| compound | functional | remark | result |
|---|---|---|---|
| interface of LaAlₓLu₁₋ₓO₃ (x = 0.5) with SrₓPb₁₋ₓSnO₃ (x = 0.5) grown on LaAl₀.₅Lu₀.₅O₃(001) | a dielectric-dependent hybrid+SOC | - | hole barrier from the first layer into the second -0.365 eV; calculated first layer's gap 6.499 eV; calculated second layer's gap 3.372 eV |
| β-Al0.25Ga1.75O3/β-Al1.5Ga0.5O3 on β-Al1.25Ga0.75O3(001) | a dielectric-dependent hybrid+SOC | this method failed a lab check: barrier for holes | hole barrier from the first layer into the second 0.253 eV |
| interface of Al₀.₁₂₅Ga₀.₈₇₅As₀.₃₇₅Sb₀.₆₂₅ with Ge₁₋ₓSnₓ (x = 0.125) grown on ZnS₀.₃₇₅Te₀.₆₂₅(110) | HSE06+SOC | - | hole barrier from the first layer into the second -0.191 eV; calculated first layer's gap 0.854 eV; calculated second layer's gap 0.0609 eV |
| interface of K₀.₅Na₀.₅Nb₀.₇₅Sb₀.₂₅O₃ with calcium stannate grown on BiAl₀.₂₅Sc₀.₇₅O₃(001) | a dielectric-dependent hybrid+SOC | - | hole barrier from the first layer into the second 0.675 eV; calculated first layer's gap 3.29 eV; calculated second layer's gap 4.93 eV |
| interface of β-(AlₓGa₁₋ₓ)₂O₃ (x = 0.375) with β-Al₀.₇₅In₀.₅Ga₀.₇₅O₃ grown on β-Ga₂O₃(010) | a dielectric-dependent hybrid+SOC | this method failed a lab check: barrier for holes | hole barrier from the first layer into the second -0.031 eV |
| β-Al0.75Ga1.25O3/β-Al0.5Ga1.5O3 on β-Ga2O3(−201) | a dielectric-dependent hybrid+SOC | this method failed a lab check: barrier for holes | hole barrier from the first layer into the second -0.087 eV |
| Sr0.5Pb0.5TiO3/Ba0.5Pb0.5TiO3 on Ba0.5Pb0.5TiO3(001) | a dielectric-dependent hybrid+SOC | - | hole barrier from the first layer into the second 0.131 eV; calculated first layer's gap 2.604 eV; calculated second layer's gap 2.553 eV |
| interface of Al₀.₈₇₅Ga₀.₁₂₅As₀.₇₅P₀.₂₅ with germanium grown on Ge(110) | HSE06+SOC | - | hole barrier from the first layer into the second -1.255 eV; calculated first layer's gap 1.979 eV; calculated second layer's gap 0.716 eV |
| interface of AlₓGa₁₋ₓN (x = 0.5) with AlₓGa₁₋ₓN (x = 0.625) grown on Al₀.₅Ga₀.₅N(0001) | HSE06+SOC | this method failed a lab check: barrier for holes | hole barrier from the first layer into the second 0.073 eV |